Calculated properties

formula, space group, case, functional, remark, result
fcc Cu(110)/rhombohedral LaSb₅O₁₂(101̄4) interface, -, -, r2SCAN+rVV10, this method failed a lab check: work of separation, ideal work of separation 1.25 J m⁻²
F-43m AlP(100) on P4/nmm SnO(001), -, -, r2SCAN+rVV10, -, ideal work of separation 0.76 J m⁻²; minimum interfacial distance 2.83 Å; interface dipole barrier 1.26 eV
Cs₂K, #139, no spin, r2SCAN+rVV10, -, crystal density 1.66 g/cm³; cohesion energy 0.82 eV/atom; N(EF) 1.026 per eV per atom
wolframite-type MgWO₄, #13, lithium replacing magnesium (Li_Mg), r2SCAN with HSE06 band edges, further charges may be stable, "zero-phonon energy for electron capture at a centre of charge 0 3.79 eV; reorganisation energy λ for electron capture by a centre of charge 0 1.28 eV; average phonon energy for electron capture in charge state 0 56 meV; Huang–Rhys factor S (lower bound, electron capture, q = 0) 23.0; classical electron capture barrier ΔEb (initial charge 0) 1.22 eV; emission peak energy for radiative electron capture in charge state 0 2.50 eV"